ZrIBr (R3m) | r2SCAN | total spin moment 0.00 μB/formula unit
CdBeV4O8 (F-43m, no. 216) | LDA (remark: another spin order may be lower) | total spin moment 1.97 μB/formula unit
LuPd2Pt (P4/mmm, no. 123) | r2SCAN | total spin moment 0.00 μB/formula unit
LaY2TiO6 (P3m1) | PBE (remark: another spin order may be lower) | total spin moment 1.0 μB/formula unit
PbHgF4 (R-3m, no. 166) | r2SCAN | total spin moment 0.00 μB/formula unit
B1 magnesium selenide | r²SCAN+rVV10 | total spin moment 0.00 μB/formula unit
YAlTe (P4/nmm) | r²SCAN+rVV10 | total spin moment 0.00 μB/formula unit
Pt15Sc16RhO56 (R-3m, no. 166) | r2SCAN (remark: the magnetic order is undecided) | total spin moment 1.00 μB/formula unit
MgNi2Pb (Fm-3m, no. 225) | r2SCAN | total spin moment 0.00 μB/formula unit
Ti5TaC6 (C2/m, no. 12) | r2SCAN | total spin moment 0.00 μB/formula unit
Pd5SnTe2 (I4/mmm, no. 139) | r2SCAN | total spin moment 0.00 μB/formula unit
CaIrSn (Pnma, no. 62) | r²SCAN+rVV10 | total spin moment 0.00 μB/formula unit
CuAlTeSe (Cc) | HSE06+D3 | total spin moment 0.00 μB/formula unit
Na3CrH7 (Cm, no. 8) | r2SCAN | total spin moment 0.00 μB/formula unit
WTi2ReS8 (P-6m2, no. 187) | vdW-DF-C09 | total spin moment 0.36 μB/formula unit
Cu3Au-type CrPt3 | rVV10 | total spin moment 2.70 μB/formula unit
TcRhSi2 (Pmn21) | r2SCAN | total spin moment 0.00 μB/formula unit
Sc2GaTe (P63/mmc, no. 194) | r²SCAN+rVV10 | total spin moment 0.00 μB/formula unit
Mg2Be3Si (P63/mmc, no. 194) | r2SCAN | total spin moment 0.00 μB/formula unit
BaAgCr2O8 (P-1) | r2SCAN | total spin moment 0.00 μB/formula unit
BaSn2O3 (Cmcm, no. 63) | r²SCAN+rVV10 | total spin moment 0.00 μB/formula unit
Pd6Tl2B (P4/mmm, no. 123) | r2SCAN | total spin moment 0.00 μB/formula unit
LiLuCl4 (I41/a, no. 88) | r²SCAN+D4 | total spin moment 0.00 μB/formula unit
NaScMo2O8 (P-3m1) | r2SCAN | total spin moment 0.00 μB/formula unit
Na2ZrO3 (sodium zirconium oxide) (C2/m, no. 12) | r2SCAN | total spin moment 0.00 μB/formula unit
MgPt5Zn2 (I4/mmm) | r2SCAN | total spin moment 0.00 μB/formula unit
Ca2ScNi9 (R-3m, no. 166) | r2SCAN | total spin moment 2.59 μB/formula unit
Cs9Cr2P4H5 (C2/m, no. 12) | r²SCAN+rVV10 | total spin moment 0.00 μB/formula unit
NaYZnF6 (R3, no. 146) | PBE | total spin moment 0.00 μB/formula unit
ZrRuF8 (P2/m, no. 10) | r²SCAN+rVV10 | total spin moment 0.00 μB/formula unit
La2NiPtO6 (R-3, no. 148) | r²SCAN+U | total spin moment 0.00 μB/formula unit
Sc3Te4I (Cm, no. 8) | r²SCAN+rVV10 | total spin moment 0.00 μB/formula unit